According to r²SCAN, Ge₃N₄ [P31c] has a formation energy per atom of -0.16 eV/atom. In experiments on Ge3N4 (phase not stated), the formation enthalpy is -61.9 kJ/mol (298 K).

At the r²SCAN level, SnIn₃Pt₄La₂ [P4̄m2] shows a formation energy per atom of -0.90 eV/atom.

According to LDA, Ag₂InSb [P2₁/m] (remark: doubtful: it includes the strain energy of another functional's geometry) has a formation energy per atom of 0.06 eV/atom.

According to r²SCAN, Rh₂Sr₂Si [C2/c] has a formation energy per atom of -0.64 eV/atom.

At the r²SCAN level, ZrHf₅ [P6̄2m] shows a formation energy per atom of 0.01 eV/atom.

According to GGA-PBE, corundum-type Ta₂Mg₄O₉ has a formation energy per atom of -2.82 eV/atom.

At the r²SCAN+rVV10 level, Ir₂La₄I₃ [P3̄m1] shows a formation energy per atom of -1.28 eV/atom.

At the r²SCAN level, Sc2InC [P63/mmc] shows a formation energy per atom of -0.68 eV/atom.